Formula; Symmetry; Functional; Remark; Result
RuTa15; Pm-3m; PET-OMAD-S (machine-learned potential); -; volume of the unit cell (16 atoms) 277.6 Å³
Cu4IrTa; F-43m; SCAN+rVV10; -; "volume of the unit cell 292.8 Å³; number of formula units Z 4"
anatase (titania); -; PET-MAD-S 1.6 (machine-learned potential); -; "volume of the unit cell 136.1 Å³; number of atoms in the cell 12"
NbIr2Cu; I4/mmm; PBEsol; -; "volume of the unit cell 113.9 Å³; number of formula units Z 2; volume per atom 14.23 Å³"
Au2C2N2SeTe; P3m1; MACE-MPA-0 (machine-learned potential); -; "volume of the unit cell (16 atoms) 433.2 Å³; volume per atom 27.08 Å³"
BaCuFSe; P4/nmm; rVV10; -; "volume of the unit cell 167.8 Å³; number of formula units Z 2"
galena (lead sulphide); -; r2SCAN; -; "volume of the unit cell 213.4 Å³; number of formula units Z 4"
R8 Ge; R-3; Tersoff (force field); doubtful: it relaxed to a cell whose proportions differ from the given one's by over 8%; "volume of the unit cell (hexagonal axes, 24 atoms) 496.1 Å³; volume per atom 20.67 Å³"
AgC12Cd; P6/mmm; PET-OMAD-S (machine-learned potential); -; "volume of the unit cell 201.4 Å³; number of formula units Z 1"
O3PbTc; Imma; r2SCAN; -; "volume of the unit cell 252.4 Å³; number of atoms in the cell 20"
CaLaPdSi3; Fmmm; r2SCAN; -; volume of the unit cell (Z = 8) 1030 Å³
silver indium telluride (AgInTe2); P-4m2; LDA; -; "volume of the unit cell 126.4 Å³; number of formula units Z 1"
AlF2NSeSi; P21/c; r2SCAN+rVV10; -; "volume of the unit cell 717.1 Å³; number of formula units Z 8"
RbYMgBr6; P-31c; r2SCAN+rVV10; -; "volume of the unit cell 637.4 Å³; number of formula units Z 2"
zinc telluride (ZnTe); P42/mnm; PET-MAD-S 1.6 (machine-learned potential); -; "volume of the unit cell 239.8 Å³; number of atoms in the cell 8"
Ni5Pt; P4/mmm; EAM (force field); -; volume of the unit cell (6 atoms) 68.41 Å³